DFT results

According to r2SCAN+U, monoclinic MgMoO3 in Cc, monoclinic has a cell volume (20 atoms) of 218.4 Å³. According to SevenNet-0 (machine-learned potential), trigonal Ag2InGaS4 in P-3m1, trigonal has a cell volume of 181.9 Å³ and a number of atoms in the cell of 8. At the DFT (r2SCAN) level, orthorhombic Y2ReC2 in Pnma, orthorhombic shows a cell volume of 332.6 Å³ and a number of formula units Z of 4. At the DFT (r2SCAN) level, monoclinic Sr2ScRuO6 in C2/m, monoclinic shows a cell volume (20 atoms) of 253.0 Å³.